Simulation summary

HSE12s predicts that NiCu3 (space group Pm-3m, no. 221) has a volume of the conventional unit cell (Z = 1) of 46.40 Å³.
LDA predicts that rock-salt tin monosulfide (space group Fm-3m, no. 225) has a volume of the conventional unit cell of 184.1 Å³ and a number of formula units Z of 4.
PET-OMat-S (machine-learned potential) gives Ta3Ga (space group Pm-3n, no. 223) a volume of the conventional unit cell of 140.5 Å³ and a number of formula units Z of 2.
PET-OMat-S (machine-learned potential) gives YNiSi2 (space group Amm2, no. 38) a volume of the conventional unit cell of 153.0 Å³ and a number of formula units Z of 2.
LDA gives GaB2As2Sb (space group I-4m2, no. 119) a volume of the conventional unit cell of 209.8 Å³ and a number of formula units Z of 2.
HSE06 predicts that Cu2CaSnSe3S (space group Cm) has a volume of the conventional unit cell of 402.7 Å³, a number of formula units Z of 2 and a volume per atom of 25.17 Å³.
r2SCAN gives CsRa2Nb3O10 (space group P4/mmm, no. 123) a volume of the conventional unit cell of 257.4 Å³, a number of atoms in the cell of 16 and a volume per atom of 16.09 Å³.
r2SCAN gives Ag2CdGeSeTe3 (space group Ama2, no. 40) a volume of the conventional unit cell (32 atoms) of 984.4 Å³.
r2SCAN gives Sc2Zr (space group Cmcm, no. 63) a volume of the conventional unit cell of 290.4 Å³ and a number of atoms in the cell of 12.
r2SCAN predicts that potassium fluorozirconate (K2ZrF6) (space group Cmcm, no. 63) has a volume of the conventional unit cell (Z = 4) of 517.3 Å³.
r2SCAN+rVV10 predicts that Mn7InN2 (space group P4/mmm, no. 123) has a volume of the conventional unit cell (Z = 1) of 128.5 Å³.
r2SCAN predicts that BaPtZn3 (space group Imma, no. 74) has a volume of the conventional unit cell of 449.8 Å³ and a number of atoms in the cell of 20.
r2SCAN gives La6FeSn2 (space group P-62m, no. 189) a volume of the conventional unit cell of 286.1 Å³ and a number of atoms in the cell of 9.
PBEsol gives InGa5P6 (space group Pmm2, no. 25) a volume of the conventional unit cell of 251.0 Å³ and a number of atoms in the cell of 12.
PBE predicts that CeFeGe3 (space group I4mm, no. 107) has a volume of the conventional unit cell (Z = 2) of 183.6 Å³ and a volume per atom of 18.36 Å³.
r2SCAN predicts that Ca3Ta2O8 (space group I41/a, no. 88) has a volume of the conventional unit cell (104 atoms) of 1367 Å³ and a volume per atom of 13.14 Å³.
GFN1-xTB (tight binding) gives Ga2Al2NP3 (space group Pm) a volume of the conventional unit cell of 157.9 Å³, a number of formula units Z of 1 and a volume per atom of 19.73 Å³.
r2SCAN predicts that Ti5FeIr4 (space group P4/mmm, no. 123) has a volume of the conventional unit cell of 145.4 Å³ and a number of atoms in the cell of 10.
PBEsol predicts that BeGeAsP (space group I212121, no. 24) has a volume of the conventional unit cell (Z = 4) of 296.3 Å³.
PBEsol gives Rb3AuCl2 (space group I4/mmm) a volume of the conventional unit cell of 442.0 Å³, a number of formula units Z of 2 and a volume per atom of 36.83 Å³.
PW91 gives Cd4SSeTe2 (space group P2/m, no. 10) a volume of the conventional unit cell of 203.9 Å³ and a number of formula units Z of 1.
N12-SX gives MgBeZn2O4 (space group I-42m, no. 121) a volume of the conventional unit cell of 166.6 Å³ and a number of atoms in the cell of 16.
PBEsol gives Hf3WCo2Ge3 (space group Amm2, no. 38) a volume of the conventional unit cell of 277.0 Å³ and a number of atoms in the cell of 18.
LDA predicts that D1a MoNi4 has a volume of the conventional unit cell (Z = 2) of 109.3 Å³ and a volume per atom of 10.93 Å³.